Crystal & Space group & System & Theory & Remark & Result \\
\hline
Hf3PtS6Se2 & P3m1, trigonal & - & rev-vdW-DF2 & - & E_f -1.34 eV per atom \\
Zr2FePt9 & P4/mmm, tetragonal & - & r2SCAN & - & abs(m_spin) on Fe (SOC) 3.66 Bohr magnetons \\
RbNaO & P4/nmm, tetragonal & evaluated at temperature T = 300 K & r2SCAN & - & grain-interior phonon thermal conductivity parallel to a at 100 nm grain size 2.2 W/m·K; intragrain lattice thermal conductivity along b for a grain size of 100 nm 2.2 W/m·K; c-axis lattice thermal conductivity of a single 100 nm grain 0.93 W/m·K \\
Ti5Re4Ga & P4/mmm, tetragonal & - & r2SCAN & - & resistivity–mean free path product along the worst axis 33.7 ×10⁻¹⁶ Ω m² \\
Sr2Zn17 & R-3m, rhombohedral & - & r2SCAN & - & small-sphere absorption in water over the 400–700 nm range 9.5 μm²/μm³; small-sphere absorption in water over the 700–1350 nm range 3.6 μm²/μm³ \\
RaNiCm2O5 & Immm, orthorhombic & - & r2SCAN+U & - & calculated band gap 2.63 eV \\
Cmce P(010) on P63/mmc InGaO3(10-12) & - & - & r2SCAN+rVV10 with HSE06 band edges & - & valence band offset ΔEv (positive if lower in InGaO3) 3.63 eV; conduction band offset ΔEc (positive if lower in InGaO3) 0.73 eV \\
TaPd6Zn & P4/mmm & - & SCAN & doubtful: it includes the strain energy of another functional's geometry & E_f -0.49 eV per atom \\
CaMgAu2Ga & I-4m2, tetragonal & - & r2SCAN & - & first-neighbor distance r(Au–Ga) 2.67 Å; first-neighbor distance r(Mg–Au) 2.67 Å; first-neighbor distance r(Ca–Au) 3.24 Å \\
KCuHfTeSe2 & Cmcm, orthorhombic & V_{Cu} (q = 0), Cu-rich growth conditions & r2SCAN+rVV10 & - & ΔEf 0.07 eV \\
Ba6Au3F & Cmc2_1, orthorhombic & - & r2SCAN & - & per-atom electron population of the occupied Ba(5p) states 6.0; barycentre of the filled part of the Ba 5p band referenced to the Fermi energy -14.55 eV; per-atom electron population of the occupied Au(5d) states 9.8; barycentre of the filled part of the Au 5d band referenced to the Fermi energy -4.68 eV; per-atom electron population of the occupied F(2p) states 5.7; barycentre of the filled part of the F 2p band referenced to the Fermi energy -7.21 eV \\
La3Y13O24 & C2 & - & r2SCAN & - & position of the strongest Raman peak 352 cm-1; area percentage of the strongest Raman peak 17; scattering efficiency per unit path length and solid angle of the strongest Raman peak 44 ×10⁻⁹ per cm per sr; total Raman scattering efficiency S 270 ×10⁻⁹ per cm per sr; average ion-clamped dielectric constant 3.82 \\